Compound; Space group; Functional; Remark; Result
CaMgCu; P-62m; r²SCAN; -; "energy above the ground-state hull 28 meV atom⁻¹; cohesive energy 2.66 eV per atom; density of states at the Fermi level 0.53 per eV per atom; bare Sommerfeld coefficient 3.75 mJ/(mol K²); theoretical density 3.13 g cm⁻³"
Y2Cu3Si; Pmm2; r²SCAN; -; "energy above the ground-state hull 47 meV atom⁻¹; cohesive energy 4.54 eV per atom; density of states at the Fermi level 0.58 per eV per atom; bare Sommerfeld coefficient 8.16 mJ/(mol K²); theoretical density 5.97 g cm⁻³"
Ce2BiN; P4/nmm; r²SCAN+rVV10; -; "energy above the ground-state hull 0.0 meV atom⁻¹; cohesive energy 5.46 eV per atom; density of states at the Fermi level 0.61 per eV per atom; bare Sommerfeld coefficient 5.72 mJ/(mol K²); theoretical density 8.08 g cm⁻³; formation energy with SOC -1.437 eV per atom"
Sc2PTe; R3m; r²SCAN; -; "energy above the ground-state hull 78 meV atom⁻¹; cohesive energy 4.97 eV per atom; density of states at the Fermi level 0.53 per eV per atom; bare Sommerfeld coefficient 5.04 mJ/(mol K²); theoretical density 4.70 g cm⁻³; formation energy with SOC -1.534 eV per atom"
Remeika phase Pr3Rh4Sn13; -; r²SCAN; 4f levels left out; "energy above the ground-state hull 0.0 meV atom⁻¹; density of states at the Fermi level 0.31 per eV per atom; bare Sommerfeld coefficient 14.6 mJ/(mol K²); theoretical density 8.46 g cm⁻³; formation energy with SOC -0.578 eV per atom"
Au2RuCl6; C2/c; r²SCAN+rVV10; -; "energy above the ground-state hull 45 meV atom⁻¹; cohesive energy 3.00 eV per atom; density of states at the Fermi level 0.30 per eV per atom; bare Sommerfeld coefficient 6.30 mJ/(mol K²); theoretical density 5.43 g cm⁻³; formation energy with SOC -0.525 eV per atom"
Ni2Ir; I4/mmm; r²SCAN; -; "energy above the ground-state hull 73 meV atom⁻¹; cohesive energy 5.42 eV per atom; density of states at the Fermi level 1.01 per eV per atom; bare Sommerfeld coefficient 7.17 mJ/(mol K²); theoretical density 14.24 g cm⁻³; formation energy with SOC 0.050 eV per atom"
Sc4Mg3In; R-3m; r²SCAN; -; "energy above the ground-state hull 9 meV atom⁻¹; cohesive energy 3.15 eV per atom; density of states at the Fermi level 0.96 per eV per atom; bare Sommerfeld coefficient 18.08 mJ/(mol K²); theoretical density 3.34 g cm⁻³"
ZrAu2Zn2; Cmcm; r²SCAN; -; "energy above the ground-state hull 39 meV atom⁻¹; cohesive energy 3.48 eV per atom; density of states at the Fermi level 0.30 per eV per atom; bare Sommerfeld coefficient 3.55 mJ/(mol K²); theoretical density 11.94 g cm⁻³; formation energy with SOC -0.407 eV per atom"
Sc4Ag3Zn; P4/mmm; r²SCAN; -; "energy above the ground-state hull 0.0 meV atom⁻¹; cohesive energy 3.58 eV per atom; density of states at the Fermi level 0.66 per eV per atom; bare Sommerfeld coefficient 12.32 mJ/(mol K²); theoretical density 6.04 g cm⁻³"
Y4CS3; Cmmm; r²SCAN; -; "energy above the ground-state hull 5 meV atom⁻¹; cohesive energy 6.06 eV per atom; density of states at the Fermi level 0.26 per eV per atom; bare Sommerfeld coefficient 4.96 mJ/(mol K²); theoretical density 4.78 g cm⁻³"
Y4SiPSe2; P2/m; r²SCAN; -; "energy above the ground-state hull 0.0 meV atom⁻¹; cohesive energy 5.50 eV per atom; density of states at the Fermi level 0.22 per eV per atom; bare Sommerfeld coefficient 4.24 mJ/(mol K²); theoretical density 4.92 g cm⁻³"